First-principles data

Crystal, Space group, Method, Result
MnPd12Cu6, R-3, r2SCAN, "unit-cell volume (hexagonal axes, 57 atoms) 794.0 Å³"
sinhalite (MgAlBO4), -, r2SCAN, unit cell volume (Z = 4) 242.2 Å³; volume per atom 8.650 Å³
tetragonal Ge5Si, I-4m2, PET-OMAD-S (machine-learned potential), unit cell volume (Z = 2) 266.8 Å³; volume per atom 22.23 Å³
full-Heusler VCo2Ga, -, PBEsol, unit cell volume (Z = 4) 183.6 Å³